Computed values

At the r²SCAN level, Ti3Pd2AuBN2 (P-3m1, trigonal) shows a calculated energy band gap of 0.00 eV. At the HSE06 level, NiSeO3·2H2O (P21/c, monoclinic) shows a calculated energy band gap of 5.51 eV. At the HSE06 level, TiVRhIn (F-43m, cubic) shows a calculated energy band gap of 0.64 eV. According to GW (G₀W₀@HSE06), RbLiMgSe2 (I-4m2) has a calculated energy band gap of 4.47 eV. At the HSE06 level, Sc3SiN2 (P63/mmc, hexagonal) shows a calculated energy band gap of 0.00 eV. According to HSE06, TiRhAs (F-43m, cubic) has a calculated energy band gap of 1.65 eV. At the r2SCAN+rVV10 level, Cs2Si2S5 (C2/c, monoclinic) shows a calculated energy band gap of 3.73 eV. According to HSE06, TlHoTe2 (R-3m, rhombohedral) (remark: 4f levels left out) has a calculated energy band gap of 0.96 eV.